Formula	Space group	Functional	Result
Rh3CaSiGe	P-6m2	PET-MAD-S 1.6 (machine-learned potential)	elastic constant C44 88.65 GPa; Poisson's ratio (Voigt–Reuss–Hill average) 0.250; aggregate compressional wave velocity V_P 5.982 km s⁻¹; polycrystalline shear wave velocity 3.453 km s⁻¹; Debye temperature Θ_D from the average sound velocity 447.3 K
Ca5Mg2Ga2	Cmce	r2SCAN	size of the Ga NMR quadrupolar coupling C_Q 31.9 MHz; highest pure quadrupole resonance frequency of gallium 16.1 MHz